crystal & symmetry & system & theory & theoretical direct gap E$_{g}$,dir [eV] & lab value \\
\hline
hawleyite (cadmium sulfide) & - & 4 GPa & SCAN & 1.583 & CdS (zincblende, F-43m) at ambient pressure: band gap 2.4 eV (300 K, direct) \\
InGa$_{2}$B$_{3}$N$_{6}$ & P3m1, No. 156 & 1.5 GPa & PBE & 0.614 & - \\
KBiHf$_{2}$O$_{6}$ & P4/mmm, No. 123 & - & MS2 & 3.010 & - \\
vacancy-ordered double perovskite cesium hexachlorostannate & - & 4.5 GPa & PBEsol & 2.214 & Cs2SnCl6 (vacancy-ordered double perovskite, Fm-3m) at ambient pressure: band gap 3.9 eV \\
diamond (carbon) & - & +0.8% strain applied along the [001] axis & GW (G0W0@PBE) & 7.281 & unstrained C (diamond, Fd-3m): smallest direct gap 7.12 eV (natural diamond, onset of direct absorption, optical absorption) \\
WMo3S4Se4 & P3m1 & +2.4% biaxial strain in the (0001) plane & HSE06@PBE & 1.542 & - \\
Cd3HgS4 & P-4m2 & - & PBEsol0 & 2.040 & - \\
hexagonal zinc sulfide & - & 5 GPa & mBJ & 4.091 & ZnS (2H, P63mc) at ambient pressure: band gap 3.91 eV (2 K, gap at Gamma) \\